First-principles data

* Y2ZrO3 in I4/mmm: r²SCAN unit-cell volume (Z = 2) 159.9 Å³, volume per atom 13.33 Å³